Ba4Zr3O10 in I4/mmm, point defect Al(Zr), Wyckoff 4e, x = 0, y = 0, z = 0.14 / r2SCAN with HSE06 band edges (remark: further charges may be stable) / ZPL energy for electron capture by the 0 charge state 3.53 eV / E_rel (e⁻ capture at q = 0) 1.01 eV / mean phonon energy ħω for electron capture at q = 0 53 meV / lower limit of the Huang-Rhys parameter for electron capture at q = 0 19.1 / classical activation energy for non-radiative electron capture by a centre of charge 0 1.57 eV / peak emission energy Eem for electron capture at charge 0 (if radiative) 2.52 eV
Ba3Sn9Bi2 in Immm / DFT-r2SCAN / N(EF) including spin-orbit coupling 0.43 per eV per atom
SrTiPt2In in I-4m2, lattice parameters set to SrTiPt2Al values / DFT-HSE06 / minimum optical phonon frequency ω_min at the Γ point (imaginary modes negative) 74.68 1/cm
Bi2S3 in R-3c / r2SCAN+rVV10 / bulk modulus B0 58 GPa; vs observed: Bi2S3 (Pnma): bulk modulus = 36.6 GPa
Co3Ir in I4/mmm / DFT-r2SCAN / N(EF) including spin-orbit coupling 0.76 per eV per atom / cohesive energy with SOC 5.04 eV per atom
Mg4NiAg2 in R-3m / DFT-r2SCAN / main component Vzz of the EFG tensor at Ag -0.96 ×10²¹ V/m² / Ag-site field-gradient asymmetry parameter 0.00
TlCdFe2Cl8 in P1 / r2SCAN+U+rVV10 / E above hull 69 meV/atom / calculated density 3.61 g/cm^3 / formation enthalpy with spin-orbit coupling -1.117 eV per atom
lithium aluminum selenide in I-42d / DFT-HSE06 / formation energy -1.2 eV per atom
SbS24Cl3 in R3m / r2SCAN+rVV10 / E above hull 5 meV/atom / cohesive energy (E_coh) 3.03 eV per atom / calculated density 2.26 g/cm^3 / formation enthalpy with spin-orbit coupling -0.151 eV per atom
AgVP2Se6 in P1 / r2SCAN+rVV10 shifted to the HSE06 gap / long-wavelength limit of the optical refractive index n∞ 2.89 / electronic part of the relative permittivity (εel) 8.33 / real part of the complex refractive index at 589 nm 3.02 / long-wavelength Δn 0.494 / birefringence Δn at 589 nm 0.912 / direct absorption edge (α = 1 μm⁻¹) 1.57 eV
Sr7Ru6O21 in R3 / DFT-r2SCAN / partial DOS of Sr 4d states at EF per eV and Sr atom 0.007 / partial DOS of Ru 4d states at EF per eV and Ru atom 0.27 / partial DOS of O 2p states at EF per eV and O atom 0.041
silver thiophosphate in Pmn2_1 / DFT-r2SCAN / shear elastic modulus 11.4 GPa / elastic modulus (E) 31.4 GPa / Poisson's ratio ν 0.38 / calculated density 4.67 g/cm^3 / K 37.8 GPa / universal anisotropy 1.0
Nb4TaC2N3 in P-6m2 / DFT-r2SCAN / calculated density 9.247 g/cm^3 / mean distance to the closest neighbouring atom 2.224 Å / a-axis length 2.992 Å / lattice parameter c 14.33 Å / mean Ta-site bond distance (CN = 6) 2.263 Å
ScCd3AlO6 in R3m, on the lattice of ScZn3AlO6 / DFT-PBEsol / minimum optical phonon frequency ω_min at the Γ point (imaginary modes negative) -96.07 1/cm
Ca2AlRuO6 in P4/mmm / DFT-r2SCAN / 3p orbital population per Al atom (occupied states) 0.7 / Al 3p-band center vs. VBM (occupied states) -4.50 eV / 4d orbital population per Ru atom (occupied states) 5.6 / Ru 4d-band center vs. VBM (occupied states) -4.73 eV / 2p orbital population per O atom (occupied states) 5.1 / O 2p-band center vs. VBM (occupied states) -3.10 eV
CsScS2 in R-3m / DFT-r2SCAN / a-axis length 3.879 Å / lattice parameter c 23.89 Å / calculated density 3.873 g/cm^3 / mean distance to the closest neighbouring atom 2.831 Å